DFT results

Task: estimate the vdW-DF3-opt2 result for GaSiAsSe (R3m).
Answer: E_exf per unit area 16.6 meV/Å²

Q: What does r2SCAN+rVV10 give for CrZr3S8 (R-3m)?
A: The E_exf per unit area is 17.5 meV/Å², the E_exfol/atom is 66 meV atom⁻¹, the interlayer binding energy for an energetically more favourable stacking is 20.3 meV/Å², the single-layer electronic density of states at the Fermi energy is 0.30 per eV per atom and the monolayer WF is 6.85 eV.

Q: What does r2SCAN+rVV10 give for Hf2SiAsTe2 (P-4m2)?
A: The E_exf per unit area is 25.5 meV/Å², the E_exfol/atom is 58 meV atom⁻¹, the single-layer electronic density of states at the Fermi energy is 0.21 per eV per atom, the monolayer WF is 4.51 eV and the overall nucleus-to-nucleus thickness of the 2D sheet is 6.86 Å.

Task: estimate the r2SCAN+rVV10 result for CaCoP (P4/nmm).
Answer: E_exf per unit area 56.6 meV/Å², E_exfol/atom 133 meV atom⁻¹, single-layer electronic density of states at the Fermi energy 0.25 per eV per atom, single-layer band overlap 0.09 eV and monolayer WF 3.07 eV